{"formula": "PdTa", "sg": "P4/mmm", "xc": "DFT-PBEsol", "unit cell volume (2 atoms) [Å³]": 31.53}
{"formula": "BeO₃Sr₂", "sg": "Cmce", "xc": "DFT-r2SCAN", "unit cell volume [Å³]": 635.5, "number of atoms in the cell": 48}
{"formula": "B₁₁Ba₄FO₂₀", "sg": "Cmc2₁", "xc": "vdW-DF3-opt2", "unit cell volume [Å³]": 1732, "number of formula units Z": 4, "volume per atom [Å³]": 12.03}
{"formula": "Al5BSb6", "sg": "P3m1", "xc": "DFT-r2SCAN", "unit cell volume (12 atoms) [Å³]": 332.9}
{"formula": "GaInN₂", "sg": "P-4m2", "xc": "DFT-r2SCAN", "unit cell volume [Å³]": 53.49, "number of formula units Z": 1}
{"formula": "Ge₂HfTaW₂", "sg": "P4mm", "xc": "DFT (LDA)", "unit cell volume [Å³]": 97.87, "number of atoms in the cell": 6}
{"formula": "Au₂IrO₅Pt₂", "sg": "Pmn2₁", "xc": "DFT-r2SCAN", "unit cell volume [Å³]": 502.4, "number of formula units Z": 4}
{"formula": "Ni₃SbSn₂", "sg": "Immm", "xc": "DFT-r2SCAN", "unit cell volume (24 atoms) [Å³]": 408.5, "volume per atom [Å³]": 17.02}
{"formula": "La2InFeO6", "sg": "R-3", "xc": "DFT-PBEsol", "remark": "not the ground state", "unit cell volume (hexagonal axes, Z = 3) [Å³]": 388.5}
{"formula": "BiInS", "sg": "C2/m", "xc": "rev-vdW-DF2", "unit cell volume [Å³]": 355.9, "number of formula units Z": 4}
{"formula": "CoGaMg", "sg": "Imma", "xc": "DFT-PBEsol", "unit cell volume [Å³]": 171.0, "number of formula units Z": 4}
{"formula": "AgMg₂", "sg": "I4/mmm", "xc": "DFT-r2SCAN", "unit cell volume [Å³]": 115.4, "number of formula units Z": 2, "volume per atom [Å³]": 19.23}